formula  space group  functional  result
PtAsS₄  C2/m, no. 12  r2SCAN+rVV10  average vibrational frequency of the platinum atoms 152 cm^-1; average vibrational frequency of the arsenic atoms 169 cm^-1; average vibrational frequency of the sulfur atoms 252 cm^-1
ordered AuSe₀.₅S₀.₅  Cm, no. 8  r2SCAN+rVV10  average vibrational frequency of the gold atoms 93 cm^-1; average vibrational frequency of the selenium atoms 177 cm^-1; average vibrational frequency of the sulfur atoms 287 cm^-1
hexagonal GST225  P3̄m1, no. 164  r2SCAN+rVV10  average vibrational frequency of the germanium atoms 119 cm^-1; average vibrational frequency of the antimony atoms 89 cm^-1; average vibrational frequency of the tellurium atoms 92 cm^-1
Zn₂TiF₈  C2/m, no. 12  r2SCAN meta-GGA  average vibrational frequency of the zinc atoms 177 cm^-1; average vibrational frequency of the titanium atoms 365 cm^-1; average vibrational frequency of the fluorine atoms 301 cm^-1